According to PBEsol, VTi2C3 (I4/mmm, no. 139) has a unit cell volume of 113.7 Å³ and a number of atoms in the cell of 12.
At the PBEsol level, Sn3Ge2Pb (Imm2, no. 44) shows a cell volume of 376.6 Å³ and a number of formula units Z of 2.
According to r2SCAN+U+rVV10, MnSrCl4 (P2/c, no. 13) has a unit cell volume (Z = 2) of 301.2 Å³.
At the HSE06 level, Sc2PSbO8 (Cmmm) shows a unit cell volume (24 atoms) of 254.4 Å³.